| compound | symmetry | method | remark | result |
|---|---|---|---|---|
| WSeTe | P-3m1 | r2SCAN+rVV10 | - | volume of the conventional unit cell 139.7 Å³; number of atoms in the cell 6 |
| CaCu2Se2 | P-3m1 | LDA | - | volume of the conventional unit cell (5 atoms) 90.76 Å³ |
| ZrIrAlGa | Cmc21 | r2SCAN | - | volume of the conventional unit cell (Z = 4) 268.4 Å³ |
| ScAgCu2F8 | I-4 | PBEsol | - | volume of the conventional unit cell 290.2 Å³; number of formula units Z 2 |
| Nb5WCo4 | P4/mmm | PBEsol | - | volume of the conventional unit cell (Z = 1) 143.4 Å³; volume per atom 14.34 Å³ |
| Hf2Mn | I4/mmm | HSE06 | - | volume of the conventional unit cell (Z = 2) 108.8 Å³; volume per atom 18.13 Å³ |
| monoclinic sodium nickelate | - | vdW-DF-cx | - | volume of the conventional unit cell (8 atoms) 79.36 Å³ |
| magnesium carbodiimide | C2/m | HSE06 | - | volume of the conventional unit cell 87.06 Å³; number of formula units Z 2; volume per atom 10.88 Å³ |
| HfZrGe4Si2O16 | C2/m | SevenNet-l3i5 (machine-learned potential) | - | volume of the conventional unit cell (48 atoms) 481.7 Å³ |
| B2 MgAu | Pm-3m | PBEsol | - | volume of the conventional unit cell (2 atoms) 34.53 Å³; volume per atom 17.27 Å³ |
| PbBrI | P-62m | AM05 | - | volume of the conventional unit cell 288.6 Å³; number of formula units Z 3 |
| bismuth antimonate | Cmmm | LDA | - | volume of the conventional unit cell 173.3 Å³; number of formula units Z 2 |
| Y2ZrO5 | Pnma | PBE0 | - | volume of the conventional unit cell (32 atoms) 374.4 Å³; volume per atom 11.70 Å³ |
| Cs2SeI4 | I4/mmm | HISS | - | volume of the conventional unit cell 737.7 Å³; number of formula units Z 2 |
| AlIn3N4 | Cm | GFN1-xTB (tight binding) | - | volume of the conventional unit cell 257.2 Å³; number of atoms in the cell 16 |
| Sn2ZrSiGe4 | Pm | PBEsol | - | volume of the conventional unit cell (8 atoms) 213.3 Å³ |
| Zr3SiC | Pm-3m | r2SCAN | - | volume of the conventional unit cell (Z = 1) 89.21 Å³; volume per atom 17.84 Å³ |
| SrLuAgSe3 | Cmcm | MACE-MPA-0 (machine-learned potential) | - | volume of the conventional unit cell (Z = 4) 605.8 Å³ |
| Mg2Cu | Fddd | r2SCAN | - | volume of the conventional unit cell (Z = 16) 848.1 Å³ |
| CrB3 | R-3m | r2SCAN | - | volume of the conventional unit cell (hexagonal axes) 189.0 Å³; number of formula units Z 6 |
| Pb5S2Se2Te | I-4m2 | PBEsol | doubtful: it relaxed to a cell whose proportions differ from the given one's by over 8% | volume of the conventional unit cell 646.8 Å³; number of formula units Z 2 |
| Ga6PAs5 | C2 | PET-OMat-S (machine-learned potential) | - | volume of the conventional unit cell 559.2 Å³; number of formula units Z 2 |
| ZnAlON | P3m1 | r2SCAN+rVV10 | - | volume of the conventional unit cell 43.60 Å³; number of formula units Z 1; volume per atom 10.90 Å³ |
| GaInZr2N4 | Cmmm | PET-OMat-S (machine-learned potential) | - | volume of the conventional unit cell (16 atoms) 195.8 Å³; volume per atom 12.24 Å³ |
| α-dimagnesium tricarbide | - | r2SCAN | - | volume of the conventional unit cell (Z = 2) 125.3 Å³ |
| GaBAsSb | Cc | LDA | - | volume of the conventional unit cell 311.9 Å³; number of formula units Z 4; volume per atom 19.49 Å³ |
| GeSiO4 | Cc | PBE | - | volume of the conventional unit cell 912.7 Å³; number of formula units Z 8 |
| K7CuF9 | P4/mmm | r2SCAN | - | volume of the conventional unit cell 294.3 Å³; number of formula units Z 1; volume per atom 17.31 Å³ |
| Pt2S2SeTe | Pm | rVV10 | - | volume of the conventional unit cell 127.8 Å³; number of formula units Z 1 |
| CaLa3Fe | Pm-3m | r2SCAN | - | volume of the conventional unit cell (Z = 1) 173.7 Å³; volume per atom 34.74 Å³ |
| NbGaF3 | Pm-3m | SCAN | - | volume of the conventional unit cell (Z = 1) 76.99 Å³ |
| Sn4GeC3 | P-43m | PBE | - | volume of the conventional unit cell (Z = 1) 154.6 Å³ |